{"compound": "HfB12", "space_group": "Fm-3m", "method": "r2SCAN meta-GGA", "cell volume (Z = 4) [Å³]": 400.9, "volume per atom [Å³]": 7.710}
{"compound": "Ra3LaO4", "space_group": "C2/m", "method": "DFT (PBEsol)", "cell volume (16 atoms) [Å³]": 333.0}
{"compound": "Zn5Sb", "space_group": "R32", "method": "revPBE", "volume of the unit cell (hexagonal axes) [Å³]": 362.3, "number of formula units Z": 3}
{"compound": "GeSi2O6", "space_group": "C2", "method": "SevenNet-l3i5+D3(BJ) (machine-learned potential)", "unit cell volume (18 atoms) [Å³]": 233.1, "volume per atom [Å³]": 12.95}
{"compound": "rock salt UO", "method": "r²SCAN0", "volume of the conventional unit cell (Z = 4) [Å³]": 117.5}
{"compound": "SiGeO4", "space_group": "Cmmm", "method": "PET-OMAD-S (machine-learned potential)", "volume of the conventional unit cell [Å³]": 103.4, "number of formula units Z": 2}
{"compound": "NbV7B8", "space_group": "C2", "method": "PET-OMat-S (machine-learned potential)", "unit cell volume (Z = 2) [Å³]": 302.7}
{"compound": "BaPdIn", "space_group": "P213", "method": "DFT (PBE)", "volume of the conventional unit cell [Å³]": 386.3, "number of atoms in the cell": 12}
{"compound": "LiInAuSn", "space_group": "F-43m", "method": "r²SCAN+D3(BJ)", "volume of the unit cell (Z = 4) [Å³]": 319.5}
{"compound": "AlGa3PAs2Sb", "space_group": "Cm", "method": "DFT (PBE)", "volume of the unit cell (16 atoms) [Å³]": 391.1}
{"compound": "SrP6", "space_group": "Fddd", "method": "DFT (PBEsol)", "conventional cell volume (56 atoms) [Å³]": 1105}
{"compound": "Sc5Co4Sb", "space_group": "P4/mmm", "method": "r2SCAN meta-GGA", "remark": "doubtful", "volume of the conventional unit cell (Z = 1) [Å³]": 171.9}
{"compound": "Zn6Te4SSe", "space_group": "P-4m2", "method": "Stillinger-Weber (force field)", "cell volume [Å³]": 311.8, "number of formula units Z": 1, "volume per atom [Å³]": 25.98}
{"compound": "W2MoSi6", "space_group": "C222", "method": "PET-MAD-S 1.6 (machine-learned potential)", "cell volume V [Å³]": 238.8, "number of atoms in the cell": 18}
{"compound": "TlIn2", "space_group": "P6/mmm", "method": "DFT (PBE)", "volume of the conventional unit cell (3 atoms) [Å³]": 87.91}
{"compound": "InGa3Al4Sb8", "space_group": "C2", "method": "PET-OMAD-S (machine-learned potential)", "volume of the unit cell (32 atoms) [Å³]": 946.2}
{"compound": "In2Se3", "space_group": "P21", "method": "r²SCAN+rVV10", "volume of the unit cell [Å³]": 261.2, "number of atoms in the cell": 10}
{"compound": "ZrTa7Al4C4", "space_group": "Cm", "method": "r2SCAN meta-GGA", "cell volume V (32 atoms) [Å³]": 467.0}
{"compound": "La2W4Si3GeC2", "space_group": "I4mm", "method": "r²SCAN+SOC", "conventional cell volume [Å³]": 396.3, "number of formula units Z": 2}
{"compound": "GeS2", "space_group": "I-42d", "method": "r2SCAN meta-GGA", "cell volume V (12 atoms) [Å³]": 290.8}
{"compound": "MgHg2ZnSe4", "space_group": "I-4", "method": "r²SCAN+rVV10", "unit cell volume (16 atoms) [Å³]": 422.6}
{"compound": "Ag5Ni2Sb2O10", "space_group": "C2/m", "method": "r²SCAN+U", "unit-cell volume [Å³]": 527.4, "number of formula units Z": 2}
{"compound": "Mg3Pd4Zn2", "space_group": "P-3m1", "method": "r2SCAN meta-GGA", "volume of the unit cell (Z = 1) [Å³]": 136.8, "volume per atom [Å³]": 15.20}
{"compound": "DyCu4Al", "space_group": "P-6m2", "method": "r2SCAN meta-GGA", "volume of the unit cell [Å³]": 90.72, "number of atoms in the cell": 6}
{"compound": "TiPtTe4", "space_group": "P-3m1", "method": "optB88-vdW", "cell volume (6 atoms) [Å³]": 169.3, "volume per atom [Å³]": 28.21}
{"compound": "GaSeS", "space_group": "P-1", "method": "rVV10", "unit cell volume (Z = 2) [Å³]": 143.4}
{"compound": "La2CuAu", "space_group": "Pmc21", "method": "r2SCAN meta-GGA", "conventional cell volume [Å³]": 211.0, "number of atoms in the cell": 8, "volume per atom [Å³]": 26.38}
{"compound": "Mg3ZrO5", "space_group": "C2/m", "method": "r²SCAN+rVV10", "unit-cell volume (144 atoms) [Å³]": 1408}
{"compound": "Co2PtNi4", "space_group": "C2/m", "method": "EAM (force field)", "cell volume V (Z = 2) [Å³]": 162.0, "volume per atom [Å³]": 11.57}
{"compound": "ZnAl", "space_group": "R-3m", "method": "LAK", "unit cell volume (hexagonal axes, 6 atoms) [Å³]": 94.16, "volume per atom [Å³]": 15.69}
{"compound": "PbZn7O8", "space_group": "P3m1", "method": "MACE-MPA-0+D3(BJ) (machine-learned potential)", "conventional cell volume [Å³]": 209.0, "number of formula units Z": 1, "volume per atom [Å³]": 13.06}
{"compound": "Pt3Bi2Sb", "space_group": "P63/mmc", "method": "r²SCAN+rVV10", "volume of the conventional unit cell (12 atoms) [Å³]": 265.0}